## MgZr3Pd4 [I4/mmm, No. 139]
r²SCAN results
volumetric mass density: 8.38 g/cm³

## Sc3Cu2In [P4/mmm, No. 123]
r²SCAN results
reflectivity at 450 nm: 41 %
reflectivity at 550 nm: 45 %
reflectivity at 633 nm: 47 %
reflectivity at 650 nm: 47 %

## BaTeSe3 [Pnma]
HSE results
optical permittivity ε_opt: 7.48
index of refraction (n): 2.73
double refraction: 0.133
sub-bandgap reflectance: 0.216
electronic polarizability: 25.5 Å³ per formula unit

## CaAgP3O9 [P-1, No. 2], positive charge carriers (holes)
HSE06 with spin–orbit coupling results
remark: The holes are so heavy that they may hop rather than move in bands, which the calculation assumes
(S²σ/τ)_max at T = 300 K: 5.1 ×10¹⁰ W/(m K² s)
(S²σ/τ)_max at T = 600 K: 4.8 ×10¹⁰ W/(m K² s)
(S²σ/τ)_max at T = 900 K: 4.1 ×10¹⁰ W/(m K² s)